First-principles data

Within r²SCAN, HfCoB4 [Pbam] is found to have a ħω_p of 2.88 eV, an rms Fermi velocity ⟨v_F²⟩^(1/2) of 2.99 ×10⁵ m/s, a ρλ of 19.4 ×10⁻¹⁶ Ω m², a ħω_p,min of 2.30 eV, a ħω_p (max) of 3.29 eV and an electrical resistivity times electron mean free path (ρ·λ) for transport along the best axis of 15.2 ×10⁻¹⁶ Ω m².
Within r²SCAN, HfZr2TiO (hafnium zirconium titanium oxide) [P4/mmm, #123] is found to have a ħω_p of 4.50 eV, an rms Fermi velocity ⟨v_F²⟩^(1/2) of 3.78 ×10⁵ m/s, a ρλ of 9.86 ×10⁻¹⁶ Ω m², a ħω_p,min of 4.19 eV, a ħω_p (max) of 4.66 eV and an electrical resistivity times electron mean free path (ρ·λ) for transport along the best axis of 9.33 ×10⁻¹⁶ Ω m².
Rh5Ca2B2Sb [P4/mbm, #127] was studied in r²SCAN, where its ħω_p equals 2.76 eV, its rms Fermi velocity ⟨v_F²⟩^(1/2) equals 3.17 ×10⁵ m/s, its ρλ equals 25.0 ×10⁻¹⁶ Ω m², its ħω_p,min equals 2.48 eV, its ħω_p (max) equals 3.25 eV and its electrical resistivity times electron mean free path (ρ·λ) for transport along the best axis equals 16.6 ×10⁻¹⁶ Ω m².
Ga2Ba2Ge2As [C2/m, #12] was studied in r²SCAN, where its ħω_p equals 3.23 eV, its rms Fermi velocity ⟨v_F²⟩^(1/2) equals 5.64 ×10⁵ m/s, its ρλ equals 28.5 ×10⁻¹⁶ Ω m², its ħω_p,min equals 2.49 eV, its ħω_p (max) equals 3.70 eV and its electrical resistivity times electron mean free path (ρ·λ) for transport along the best axis equals 22.2 ×10⁻¹⁶ Ω m².